Simulation summary

With r²SCAN+rVV10, we obtain for ZnInAsSe [R3m] (T = 600 K) a phonon frequency at 50% of cumulative κ_lat (grain size 100 nm) of 49 cm^-1 and a phonon frequency at 90% of cumulative κ_lat (grain size 100 nm) of 105 cm^-1.
With r²SCAN, we obtain for alpha-BaZrF6 (T = 300 K) a phonon frequency at 50% of cumulative κ_lat (grain size 100 nm) of 44 cm^-1 and a phonon frequency at 90% of cumulative κ_lat (grain size 100 nm) of 330 cm^-1.
With r²SCAN+rVV10, we obtain for Mg2Sn2As3P [C2] (T = 600 K) a phonon frequency at 50% of cumulative κ_lat (grain size 100 nm) of 48 cm^-1 and a phonon frequency at 90% of cumulative κ_lat (grain size 100 nm) of 120 cm^-1.
Calculations on monticellite (CaMgSiO4) (T = 600 K) with r²SCAN yield a phonon frequency at 50% of cumulative κ_lat (grain size 100 nm) of 103 cm^-1 and a phonon frequency at 90% of cumulative κ_lat (grain size 100 nm) of 335 cm^-1.
With r²SCAN, we obtain for FeOSe [P21/c] (T = 300 K) a phonon frequency at 50% of cumulative κ_lat (grain size 100 nm) of 61 cm^-1 and a phonon frequency at 90% of cumulative κ_lat (grain size 100 nm) of 156 cm^-1.
Calculations on melilite-type Er2Be2GeO7 (T = 600 K) with r²SCAN yield a phonon frequency at 50% of cumulative κ_lat (grain size 100 nm) of 59 cm^-1 and a phonon frequency at 90% of cumulative κ_lat (grain size 100 nm) of 413 cm^-1.
With r²SCAN+U, we obtain for LiFeP2O7 [P21] (T = 300 K) a phonon frequency at 50% of cumulative κ_lat (grain size 100 nm) of 72 cm^-1 and a phonon frequency at 90% of cumulative κ_lat (grain size 100 nm) of 198 cm^-1.
With r²SCAN, we obtain for LaSc3S6 [P21/m] (T = 600 K) a phonon frequency at 50% of cumulative κ_lat (grain size 100 nm) of 71 cm^-1 and a phonon frequency at 90% of cumulative κ_lat (grain size 100 nm) of 185 cm^-1.
With r²SCAN, we obtain for CaCoOS [P63mc] (T = 300 K) a phonon frequency at 50% of cumulative κ_lat (grain size 100 nm) of 102 cm^-1 and a phonon frequency at 90% of cumulative κ_lat (grain size 100 nm) of 208 cm^-1.
Calculations on NaNdS2 [R-3m] (T = 600 K) with r²SCAN yield a phonon frequency at 50% of cumulative κ_lat (grain size 100 nm) of 71 cm^-1 and a phonon frequency at 90% of cumulative κ_lat (grain size 100 nm) of 129 cm^-1.
Calculations on CuGaAlO4 [P4122] (at 600 K) with r²SCAN yield a phonon frequency at 50% of cumulative κ_lat (grain size 100 nm) of 90 cm^-1 and a phonon frequency at 90% of cumulative κ_lat (grain size 100 nm) of 190 cm^-1.
With r²SCAN+rVV10, we obtain for MgGa2S4 [R-3m] (T = 300 K) a phonon frequency at 50% of cumulative κ_lat (grain size 100 nm) of 92 cm^-1 and a phonon frequency at 90% of cumulative κ_lat (grain size 100 nm) of 147 cm^-1.
With r²SCAN, we obtain for MgAl2TeO6 [C2/c] (T = 600 K) a phonon frequency at 50% of cumulative κ_lat (grain size 100 nm) of 84 cm^-1 and a phonon frequency at 90% of cumulative κ_lat (grain size 100 nm) of 341 cm^-1.
With r²SCAN, we obtain for MgInRhO4 [P4122] (at 600 K) a phonon frequency at 50% of cumulative κ_lat (grain size 100 nm) of 79 cm^-1 and a phonon frequency at 90% of cumulative κ_lat (grain size 100 nm) of 200 cm^-1.
With r²SCAN, we obtain for CuPt2S4 [P2/m] (at 600 K) a phonon frequency at 50% of cumulative κ_lat (grain size 100 nm) of 55 cm^-1 and a phonon frequency at 90% of cumulative κ_lat (grain size 100 nm) of 119 cm^-1.
With r²SCAN, we obtain for BaSn(PO4)2 [P-3] (T = 300 K) a phonon frequency at 50% of cumulative κ_lat (grain size 100 nm) of 73 cm^-1 and a phonon frequency at 90% of cumulative κ_lat (grain size 100 nm) of 271 cm^-1.